According to r2SCAN+rVV10, LiPbP (R-3m, #166) has a nearest neighbours (Li–P) of 2.56 Å and a nearest neighbours (Pb–P) of 2.79 Å.
At the r2SCAN+rVV10 level, Sr3InN (Pm-3m, #221) shows a permittivity at 633 nm (ε1) of 3.3 and a permittivity at 633 nm (ε2) of 5.8.
At the r2SCAN with spin–orbit coupling level, Ti3Fe8Si (R3m, #160) shows a magnetic anisotropy constant of -0.085 MJ/m³, a magnetic anisotropy energy of -0.010 meV per magnetic atom and a spin magnetisation of 1.13 T.
According to r²SCAN, TiNbCo (Cmcm, #63) has a bulk modulus of 164 GPa.